Computed values

- monoclinic NaP4N7 in No. 15, for T = 300 K: r²SCAN phonon thermal conductivity (κph) 20 W m⁻¹ K⁻¹, κL (isotopically pure) 20 W m⁻¹ K⁻¹, polycrystalline lattice thermal conductivity (100 nm grain size) 10 W m⁻¹ K⁻¹, lattice thermal diffusivity αL 9.2 mm²/s, constant-volume heat capacity 2.13 MJ/(m³ K), mode-heat-capacity-weighted average anharmonic linewidth as a percentage of frequency 0.84
- tetragonal YbVO4 in No. 141, for T = 600 K: r²SCAN phonon thermal conductivity along the a axis 2.4 W m⁻¹ K⁻¹, LTC along the b-axis 2.4 W m⁻¹ K⁻¹, κL along c 3.1 W m⁻¹ K⁻¹
- monoclinic VP2O7 in No. 15, for T = 300 K: r²SCAN+U phonon thermal conductivity along the a axis 7.2 W m⁻¹ K⁻¹, LTC along the b-axis 6.3 W m⁻¹ K⁻¹, κL along c 7.5 W m⁻¹ K⁻¹
- tetragonal Zr2ON2 in No. 139, for T = 600 K: r²SCAN phonon thermal conductivity along the a axis 12 W m⁻¹ K⁻¹, LTC along the b-axis 12 W m⁻¹ K⁻¹, κL along c 7.1 W m⁻¹ K⁻¹